Computed values

PBEsol predicts that Ti (space group Im3̄m) has a volume of the conventional unit cell of 33.06 Å³, a number of atoms in the cell of 2 and a volume per atom of 16.53 Å³. r2SCAN+SOC predicts that Hf₄CN₂ (space group I4/mmm) has a volume of the conventional unit cell (Z = 2) of 189.2 Å³. LDA gives W₃B₂ (space group P4/mbm) a volume of the conventional unit cell of 111.7 Å³, a number of atoms in the cell of 10 and a volume per atom of 11.17 Å³. BLYP predicts that Ca₃Mg₂In₂ (space group Immm) has a volume of the conventional unit cell of 425.9 Å³, a number of atoms in the cell of 14 and a volume per atom of 30.42 Å³. HSE06 gives Ti2SiGeO8 (space group I-4m2) a volume of the conventional unit cell (24 atoms) of 239.6 Å³. PBEsol predicts that LiGaCl₃Br (space group P1) has a volume of the conventional unit cell (6 atoms) of 170.2 Å³. vdW-DF2 predicts that YF₃ (space group Pm3̄m) has a volume of the conventional unit cell (4 atoms) of 86.42 Å³. PBEsol gives Mn₂Fe₂Co₃ (space group Cm) a volume of the conventional unit cell of 149.7 Å³, a number of atoms in the cell of 14 and a volume per atom of 10.69 Å³. r2SCAN+rVV10 predicts that Sr₂CaAsN (space group P4/mmm) has a volume of the conventional unit cell of 122.0 Å³ and a number of formula units Z of 1. LDA gives Ga₃AlAs₃Sb (space group P3m1) a volume of the conventional unit cell of 192.0 Å³, a number of atoms in the cell of 8 and a volume per atom of 24.00 Å³. r²SCAN gives Sr₂TeSe₂ (space group I4/mmm) a volume of the conventional unit cell (Z = 2) of 311.8 Å³. r²SCAN gives Th2Ni2In (space group Cmmm) a volume of the conventional unit cell (10 atoms) of 220.6 Å³.